Calculated properties

## GeBi2Sb2S7 (P3m1)
rev-vdW-DF2 results
unit cell volume (Z = 1): 291.3 Å³

## monoclinic GeO₂ (C2/m)
DFT-HSE06 results
unit cell volume: 286.2 Å³
number of atoms in the cell: 30
volume per atom: 9.540 Å³

## orthorhombic V₃NbC₄ (Pmm2)
PET-OMat-S (machine-learned potential) results
unit cell volume (8 atoms): 97.62 Å³

## Ag16GaAl15Te8Se24 (P1)
HSEsol results
unit cell volume: 1622 Å³
number of formula units Z: 1

## LuNi (Pm-3m)
DFT-r2SCAN results
conventional cell volume: 35.28 Å³
number of atoms in the cell: 2

## rhombohedral As₈S₃ (R32)
DFT-r2SCAN results
unit cell volume (hexagonal axes, 33 atoms): 1052 Å³

## monoclinic MnLiTe₂ (Cm)
DFT-r2SCAN results
volume of the conventional unit cell (Z = 2): 224.9 Å³

## CuFeBr2I2 (P1)
DFT-r2SCAN results
cell volume (6 atoms): 202.0 Å³
volume per atom: 33.67 Å³

## La2Zr2S7 (Fd-3m)
MS0 results
cell volume (Z = 8): 2208 Å³
volume per atom: 25.09 Å³

## rhombohedral SbScSeTe₂ (R3m)
PBE+D3(BJ) results
conventional cell volume (hexagonal axes): 416.1 Å³
number of formula units Z: 3
volume per atom: 27.74 Å³

## tetragonal Hf₃Si₂ (P4/mbm)
BEEF-vdW results
volume of the conventional unit cell (Z = 2): 180.6 Å³

## Fe8Pt (I4/mmm)
DFT-r2SCAN results
volume of the unit cell (18 atoms): 220.3 Å³

## cubic PtMn₃ (Pm-3n)
TM results
remark: doubtful
unit cell volume (8 atoms): 102.8 Å³

## tetragonal SnPbIn₂K₂ (P4mm)
r2SCAN+rVV10 results
volume of the conventional unit cell (Z = 1): 199.9 Å³

## PtInAl (F-43m)
DFT-r2SCAN results
unit-cell volume: 235.6 Å³
number of atoms in the cell: 12
volume per atom: 19.63 Å³

## cubic InFe₂Sc (Fm-3m)
DFT-PBEsol results
unit-cell volume: 242.2 Å³
number of atoms in the cell: 16